{"formula": "Hf4C2AsP", "sg": "P-6m2", "xc": "DFT-r2SCAN", "reflectance (λ = 450 nm) [%]": 39, "reflectance (λ = 550 nm) [%]": 40, "reflectance (λ = 633 nm) [%]": 43, "reflectance (λ = 650 nm) [%]": 43}
{"formula": "MgPd5Si2", "sg": "Immm, #71", "xc": "DFT-r2SCAN", "reflectance (λ = 450 nm) [%]": 57, "reflectance (λ = 550 nm) [%]": 57, "reflectance (λ = 633 nm) [%]": 57, "reflectance (λ = 650 nm) [%]": 58}